First-principles data

We ran r²SCAN on the (131) surface of Sc6PTe3Se2 (C2/m) (ending in Sc over Sc4PTe3Se2) and found that its electron work function is 3.2 eV.

When the (111) surface of Cu3Ge (Pm-3m) is calculated with r²SCAN, the electron work function is 4.8 eV. Experiment gives Cu3Ge (ε1, orthorhombic, Pmmn) a work function of 4.47 eV (film, epitaxial on c-plane sapphire, average, calibrated against HOPG, KPFM).

We ran LDA on a two-dimensional structure of RuTlOCl4 and found that its electron work function is 6.6 eV.

When the (201) surface plane of tetragonal SrIr2GaSi (P4/nmm, tetragonal) is calculated with r²SCAN, the electron work function is 3.3 eV.

We ran r²SCAN+SOC on the (010) surface plane of monoclinic LaPd2Sn2 (C2/m, monoclinic) (10.2 Å film) and found that its electron work function is 3.9 eV.

When a slab model of the (010) surface of Fe5Ni (about 15 Å thick ({110} on the underlying cubic axes), with Mn for the outermost Fe) is calculated with HSE06 (remark: doubtful: the result may owe much to the strain of another method's geometry), the electron work function is 3.8 eV.

When a slab model of the (101) surface of Mn3N2 (about 11 Å thick, with Fe for the outermost Mn) is calculated with HSE03 (remark: doubtful: this k-mesh is coarse for a metal), the electron work function is 4.3 eV.

When the (100) surface plane of triclinic Mn13Fe2 (P-1, triclinic) is calculated with r²SCAN, the electron work function is 3.9 eV.